First-principles data

r²SCAN run on NaCl-type LaO, (100) surface finished: WF = 2.47 eV
GGA-PBEsol run on Sn2PbSiO8 (#65) finished: calculated lowest direct band-gap energy E_dir = 0.219 eV
r²SCAN+rVV10 run on Ag2HgGeTeSe3 (#8) finished: formation energy = -0.18 eV/atom
r²SCAN+rVV10 run on Zn3OF4 (#115) finished: formation energy = -2.19 eV/atom
r²SCAN+rVV10 with HSE06 band edges run on Fd-3m MgAl2O4(111) on C2/c Nb2O5(100) finished: ΔE_v (MgAl2O4 relative to Nb2O5) = -0.11 eV, ΔE_c (MgAl2O4 relative to Nb2O5) = 3.06 eV
r²SCAN run on CsTl2ScF6 (#14) finished: distance to the convex hull = 21 meV per atom, atomization energy per atom = 4.50 eV/atom, density = 5.69 g/cm3, formation energy with SOC = -3.048 eV/atom
r²SCAN+U run on Zn2NiTeO6 (C2/c) (remark: elastically unstable) finished: 46 component of the elastic stiffness tensor in Voigt notation = -39.8 GPa
r²SCAN run on LaIn2 (#74) finished: magnetization M = 0.13 μ_B/atom
r²SCAN run on Ti2CN (#141) finished: electrical resistivity of a square nanowire 8 nm wide at 300 K (r2SCAN) = 19.1 μΩ-cm
r²SCAN shifted to the HSE06 gap run on GaRhO3 (#148) finished: direct optical absorption onset E_onset at 1 μm⁻¹ = 3.39 eV, calculated absorption onset relative to the band gap = 0.04 eV, direct optical absorption onset E_onset at 10 μm⁻¹ = 3.48 eV, direct-transition absorption coefficient α(589 nm) = 0.00 per μm, ideal solar cell efficiency for a 0.5 μm thick absorber with direct absorption only = 1.7 %
r²SCAN run on BaSr2RhO5 (Immm) finished: electron density-of-states effective mass = 5.6 m_0, CB effective density of states at 300 K = 3.3e+20 per cm³, separation between the lowest conduction band and the next one of the same spin = 0.07 eV, m_h = 4.9 m_0, density of states effective mass of holes = 9.0 m_0, effective DOS N_v (T = 300 K) = 6.8e+20 per cm³
r²SCAN run on La3Ni4Ga4 (#217) (remark: metallic, and in good metals electrons carry most of the heat) finished: Pugh ratio (K/G) = 2.44, longitudinal sound velocity = 4.47 km s⁻¹, transverse sound velocity = 2.30 km s⁻¹, average sound speed v_avg = 2.58 km s⁻¹, Debye temp. = 288 K, minimum lattice thermal conductivity = 0.71 W/m·K
r²SCAN + SOC run on Li2ZnGeO4 (#31), CB electrons finished: peak relaxation-time-normalized power factor at 300 K = 2.6 ×10¹⁰ W/(m K² s), peak relaxation-time-normalized power factor at 600 K = 7.2 ×10¹⁰ W/(m K² s), peak relaxation-time-normalized power factor at 900 K = 13 ×10¹⁰ W/(m K² s)
r²SCAN run on Li2ErSbS4 (#10) finished: VB1–VB2 splitting = 1.55 eV
GW (G₀W₀@r²SCAN) run on WSiO5 (C2/c) finished: calculated band-gap energy = 4.28 eV
r²SCAN run on La2RhPt3Ga4 (#115) finished: 5d orbital population per Pt atom (occupied states) = 8.9, normalized first moment of the occupied Pt 5d projected density of states about E_F = -3.70 eV, 4s orbital population per Ga atom (occupied states) = 1.2, normalized first moment of the occupied Ga 4s projected density of states about E_F = -6.82 eV, 4p orbital population per Ga atom (occupied states) = 2.1, normalized first moment of the occupied Ga 4p projected density of states about E_F = -3.21 eV